Computed values

Within DFT-r2SCAN, Os₃TmB₂ in P6/mmm (remark: 4f moments left out) is found to have a net magnetic moment μ of 0.0 Bohr magnetons per atom.